Simulation summary

Hf$_{6}$Rb$_{2}$O$_{13}$ (space group C2/m, monoclinic) was studied in r2SCAN, where its cohesive energy with SOC equals 7.04 eV atom⁻¹.
CoLaB$_{3}$O$_{7}$ (space group Cmme, orthorhombic) was studied in r²SCAN+U, where its average volume per atom equals 9.2 Å³ per atom.
pentatantalum trisilicide (101) with a BaAg$_{5}$(11-21) overlayer was studied in r²SCAN+rVV10, where its work per unit area to separate the interface into two free surfaces equals 2.50 J m⁻², its minimum interfacial distance equals 2.53 Å and its interfacial contact potential equals -0.92 eV.
NiCuBa$_{2}$Ge$_{6}$ (space group Amm2, orthorhombic) was studied in r2SCAN, where its softest optical mode frequency at q = 0 (negative if unstable) equals 79.51 1/cm.
In$_{7}$GeIrO$_{8}$ (space group F-43m, cubic) was studied in r2SCAN, where its vibrational free energy at 50 K equals 51 meV atom⁻¹, its vibrational free energy at 100 K equals 48 meV atom⁻¹, its vibrational free energy at 200 K equals 35 meV atom⁻¹, its vibrational free energy at 298 K equals 13 meV atom⁻¹, its vibrational free energy at 600 K equals -94 meV atom⁻¹ and its vibrational free energy at 1000 K equals -294 meV atom⁻¹.
Within r2SCAN, PtPdMg (space group Pm, monoclinic) is found to have a palladium 4d density of states at the Fermi energy per eV per palladium atom of 0.28 and a platinum 5d density of states at the Fermi energy per eV per platinum atom of 0.51.
AgCd3Te4 (space group I-42m) was studied in r²SCAN+rVV10, where its average volume per atom equals 33.5 Å³ per atom.
Zr$_{3}$MgN (space group Pmmm, orthorhombic) (8 GPa) was studied in r2SCAN, where its theoretical electronic band gap equals 0.00 eV.
Within BLYP, C40 CrSi2 (space group P6222) is found to have an a of 4.483 Å and a lattice parameter c of 6.433 Å. Measurements on it find a = 4.42 Å (γ hP9).
HfTi3CN3 (space group Pm-3m) was studied in r2SCAN, where its CIELAB lightness L* equals 67, its color coordinate a* equals 16, its b* coordinate in CIELAB colour space equals 19 and its CIELAB chroma C* equals 25.
Within HISS, Ga$_{2}$Cu$_{5}$ZnCa$_{4}$ (space group Amm2, orthorhombic) is found to have a DOS near E$_{F}$ (about ±0.4 eV) of 0.315 states/eV per atom.
F$_\text{O}$ in monazite-type SrSeO$_{4}$ (4e (0.33, 0.61, 0.02)) was studied in HSE06 (remark: further charges may be stable), where its charge-state transition level (+/-) referenced to the VBM equals 2.92 eV and its charge-state transition level (+/-) under the CBM equals 3.04 eV.
Within r²SCAN+rVV10, CsSbCl4 (space group C2/m) is found to have a barycentre of the filled part of the Cl 3p band referenced to the valence band edge E$_{v}$ of -1.95 eV.
Pm-3m Ni3Si(100) on P4/nmm Bi2OS2(001) was studied in r²SCAN+rVV10, where its minimum interfacial distance equals 2.15 Å.
Zn$_{9}$Cu$_{3}$Zr (space group C2/m, monoclinic) was studied in r2SCAN, where its bandwidth of hyperbolic dispersion equals 0.00 eV and its mean imaginary dielectric constant ε₂ due to interband transitions at wavelengths of 800 to 2500 nm equals 48.
Within r2SCAN, Sc3RuCu2 (space group Cmmm) is found to have an absorptive part of the interband relative permittivity at 0.5 eV of 82, an absorptive part of the interband relative permittivity at 0.75 eV of 44, an absorptive part of the interband relative permittivity at 1 eV of 22, an absorptive part of the interband relative permittivity at 1.25 eV of 11, an absorptive part of the interband relative permittivity at 1.5 eV of 7.6 and an absorptive part of the interband relative permittivity at 2 eV of 10.
Within r2SCAN, CuMg$_{2}$Ba$_{2}$P$_{3}$ (space group P6$_{3}$/mmc, hexagonal) (300 K) is found to have an upper cut-off frequency enclosing 50% of the integrated spectral thermal conductivity κ(ω) for 100 nm grains of 87 1/cm and an upper cut-off frequency enclosing 90% of the integrated spectral thermal conductivity κ(ω) for 100 nm grains of 213 1/cm.
H$_\text{i}$ in Pb$_{2}$SO$_{4}$F$_{2}$ (space group C2/c, monoclinic) (Δμ at the growth limit of lowest defect ΔH$_{f}$) was studied in r²SCAN with HSE06 band edges, where its ΔE$_{f}$(q = +1) with the Fermi energy at the VBM equals -1.31 eV and its ΔE$_{f}$(q = -1) with the Fermi energy at the VBM equals 5.04 eV.
Within r2SCAN, AuCo$_{2}$Si$_{4}$ (space group R-3m, rhombohedral) is found to have a CIELAB lightness L* of 73, a color coordinate a* of 9, a b* coordinate in CIELAB colour space of 7 and a CIELAB chroma C* of 12.
Within HSE06, CdPt$_{2}$Cr (space group P4/mmm, tetragonal) (-1.2% axial strain in the [110] direction) is found to have a theoretical electronic band gap of 0.00 eV.
Within r²SCAN+rVV10, InScMgSe$_{3}$ (space group Cmcm, orthorhombic) is found to have an electron effective mass m$_{e}$* along the a direction of 0.57 m0, an electron effective mass along b of 0.84 m0 and an electron effective mass along c of 1.4 m0.
OsPrSi (space group P4/nmm, tetragonal) (face: (0 0 1)) was studied in r2SCAN, where its Wulff-averaged surface energy equals 1.04 J m⁻², its Wulff area fraction of the main facet family equals 55 %, its particle flatness (Wulff model) equals 3.04, its particle elongation (Gibbs–Wulff construction) equals 1, its E$_{f}$ of a 5 nm nanoparticle equals -0.455 eV atom⁻¹ and its relative area of the {001} form in the equilibrium morphology equals 55 %.
Fe$_{4}$Nb$_{2}$Hf$_{2}$Ge$_{3}$Si$_{4}$ (space group I4/mmm, tetragonal) was studied in PBEsol+DMFT at 600 K with a fixed double counting, where its magnetic-ion character at the poorer band edge in DMFT, set to 0 if gapless or if a wide band determines the gap equals 0.00 %.
Within HSE06, PdK$_{6}$F$_{12}$ (space group R-3, rhombohedral) is found to have a theoretical band gap in one spin channel of 4.76 eV.
Within r2SCAN, Y$_6$MnSn$_2$S$_{14}$ (space group P3) is found to have a heat of formation of -1.77 eV atom⁻¹.
Within HSE06, In$_{2}$Ni$_{2}$Sb (space group P-3m1, trigonal) is found to have a softest optical mode frequency at q = 0 (negative if unstable) of 83.68 1/cm.
Within r2SCAN, IrNb$_{2}$Zr (space group F-43m, cubic) is found to have a heat of formation of -0.42 eV atom⁻¹.
Within r2SCAN, MnNi12Sn3 (space group P4/mmm) (remark: metallic, and in good metals electrons carry most of the heat) is found to have a K/μ of 2.15, a longitudinal sound velocity v$_{L}$ of 5.61 km/s, a transverse elastic wave velocity v$_{t}$ of 3.01 km/s, a mean sound velocity v$_{m}$ of 3.36 km/s, a T$_{D}$ of 434 K and a κ$_{min}$ of 1.2 W/mK.
amorphous 68Al$_{2}$O$_{3}$·32Lu$_{2}$O$_{3}$ was studied in r²SCAN+rVV10 (remark: a learned potential made the glass), where its harmonic vibrational heat capacity per unit mass at 100 K equals 0.159 J/g·K, its harmonic vibrational heat capacity per unit mass at 150 K equals 0.250 J/g·K, its harmonic vibrational heat capacity per unit mass at 200 K equals 0.327 J/g·K, its harmonic vibrational heat capacity per unit mass at 250 K equals 0.389 J/g·K, its harmonic vibrational heat capacity per unit mass at 300 K equals 0.437 J/g·K and its harmonic vibrational heat capacity per unit mass at 400 K equals 0.502 J/g·K.
C$_{14}$H$_{16}$ (space group P-1, triclinic) was studied in r²SCAN+rVV10, where its m$_{h}$* at 10° from [01−1] equals 8.5 m0, its m$_{h}$* at 10° from [011] equals 24 m0 and its m$_{h}$ at 7° to [100] equals 34 m0.
Pd$_{3}$Sr$_{2}$Ge$_{5}$ (space group Ibam, orthorhombic) was studied in r2SCAN, where its bandwidth of hyperbolic dispersion equals 0.00 eV and its mean imaginary dielectric constant ε₂ due to interband transitions at wavelengths of 800 to 2500 nm equals 43.
EuIn$_2$P$_2$ (space group P6$_3$/mmc) was studied in r²SCAN+rVV10, where its volume-normalized absorption cross section of a small nanosphere in water (400–700 nm) equals 3.5 μm²/μm³ and its volume-normalized absorption cross section of a small nanosphere in water (700–1350 nm) equals 3.0 μm²/μm³.